When Ibam Na3AgO2(112) on P63mc ZnO(10-10) is calculated with r2SCAN+rVV10, the work of separation (WoS) is 1.13 J/m^2, the shortest nearest-neighbour distance across the interface is 1.89 Å and the interface dipole Δ is -1.96 eV.

When AgTeO<sub>4</sub> (space group P2<sub>1</sub>/c) is calculated with r2SCAN, the mean Ag spin moment together with the spin it induces in its surroundings is 0.69 μB.